Simulation summary

Compound  Symmetry  Functional  Remark  Result
WPdSi  Pnma, no. 62  PET-MAD-S 1.6 (machine-learned potential)  doubtful: it relaxed to a cell whose proportions differ from the given one's by over 8%  unit cell volume 175.2 Å³; number of formula units Z 4
Mo9Se11  Cmcm, no. 63  r2SCAN  -  unit cell volume (80 atoms) 1785 Å³
RbIrF6  R-3m  r2SCAN  -  unit cell volume (hexagonal axes, 24 atoms) 388.6 Å³
TaNbW2B2  Pm  r²SCAN+D3(BJ)-ATM  -  unit cell volume 81.71 Å³; number of formula units Z 1
potassium tetraselenoantimonate (K3SbSe4)  R3c, no. 161  r2SCAN  -  unit cell volume (hexagonal axes, Z = 6) 1570 Å³; volume per atom 32.70 Å³
K3CeAc2S6  C2/m, no. 12  r²SCAN+rVV10  -  unit cell volume 714.7 Å³; number of formula units Z 2
ZnCr2TiN2  P63/mmc, no. 194  r2SCAN  -  unit cell volume (Z = 2) 132.4 Å³; volume per atom 11.03 Å³
CoPt7N16  R-3, no. 148  r2SCAN  -  unit cell volume (hexagonal axes) 659.5 Å³; number of atoms in the cell 72